When the CeO2(110) [Fm-3m]/Si3Ge(112) [P-4m2] [diamond structure (110)] interface is calculated with r2SCAN+rVV10 with HSE06 band edges, the valence band offset E_v(film) − E_v(substrate) is -2.42 eV and the conduction band offset E_c(film) − E_c(substrate) is 0.23 eV.
When V on Rh's site in Sr2RhTaO6 in I4/m is calculated with r2SCAN with HSE06 band edges, the no-phonon line energy for hole trapping by the defect in charge state 0 is 1.73 eV, the reorganization energy for hole capture by the q = 0 defect is 0.59 eV, the mean phonon energy E_ph for capture of a hole by the 0 charge state is 75 meV, the lower bound to the Huang-Rhys S factor for hole capture at a centre in charge state 0 is 7.9, the classical barrier height E_b for nonradiative h⁺ capture at q = 0 is 0.55 eV and the peak photon energy emitted if hole capture by the 0 charge state is radiative is 1.14 eV.
We ran DFT (r2SCAN) on LaMg2Ag2Sn2 in R-3m and found that its principal component of the electric field gradient at the lanthanum site is 1.92 ×10²¹ V/m², its asymmetry parameter η of the La EFG tensor is 0.00, its La NQCC (absolute value) is 9.56 MHz, its highest-frequency La NQR line is 2.05 MHz, its principal component of the electric field gradient at the magnesium site is 0.44 ×10²¹ V/m² and its asymmetry parameter η of the Mg EFG tensor is 0.00.
When triclinic C10H10CuN2O6P2 in P-1 is calculated with r2SCAN+rVV10, the effective DOS N_v (T = 300 K) is 4.3e+20 per cm³, the splitting between the top valence band and the next same-spin band is 0.01 eV and the depth of the opposite-spin valence-band top below the VBM is 0.16 eV.
When monoclinic FrNbRaS4 in P21/m is calculated with r2SCAN+rVV10, the Nb NQCC (absolute value) is 31.9 MHz and the highest-frequency Nb NQR line is 5.13 MHz.
We ran DFT (r2SCAN) on BaPtF in R-3m (at 300 K) and found that its median group velocity of heat-carrying phonons along the direction of lowest thermal conductivity is 1.4 km/s and its median τ of heat-carrying phonons along the direction of lowest κ is 39 ps.
We ran r2SCAN+rVV10 on a random solid solution of Ca2.667Sr0.333SiO in Pnma (remark: The cell didn't keep the structure that is given, since the atoms of one kind of site moved 0.18 Å together, so its values are those of a distorted form) and found that its average Sr–O bond length is 2.46 Å and its average Ca–O bond length is 2.36 Å.
We ran DFT (PBEsol) on a neutral vacant boron site (Va_B) in monoclinic BS4SrY in P21/m (supercell of 28 atoms) (remark: doubtful) and found that its M_tot per cell is 0.403 μ_B and its largest local magnetic moment (spin contribution) is 0.159 μ_B.